Simulation summary

Task: estimate the r2SCAN+rVV10 result for BaPtP (space group P213).
Answer: mean atomic volume 23 Å^3/atom

Task: estimate the r2SCAN result for BaPdAl (space group P4/nmm).
Answer: total magnetic moment per atom 0.0 μB/atom

Q: What does AM05 give for half-Heusler TiNiGe (space group F-43m)?
A: The mean atomic volume is 15 Å^3/atom.

Task: estimate the r2SCAN+rVV10 result for Y3BiO4Br4 (space group P4mm).
Answer: D_calc 5.87 g/cm^3 and cohesion energy 5.51 eV per atom

Task: estimate the LDA result for GaAl2BN4 (space group I-42m).
Answer: mh* (harmonic average over directions) 0.633 m_0

Task: estimate the r2SCAN result for α-Mg2SiO4.
Answer: D_calc 3.23 g/cm^3, energy above the convex hull of competing phases -28 meV per atom and cohesion energy 5.86 eV per atom
Experimentally, it has a density of 3.22 g/cm³ (olivine).

Q: What does r2SCAN give for Ca2IrH5 (space group I4mm)?
A: The maximum phonon frequency ω_max at the Gamma point (no NAC) is 2037 cm⁻¹, the lowest optical phonon frequency is 153 cm⁻¹ and the frequency ω for in-phase motion of hydrogen and its periodic copies is 1209 cm⁻¹.

Task: estimate the vdW-DF-C09 result for ordered Cd0.5Zn0.5Te (space group R-3m).
Answer: density of states within about 0.2 eV of the Fermi energy 0.457 states/eV per atom and Fermi velocity averaged over the Fermi surface 5.182 10⁵ m/s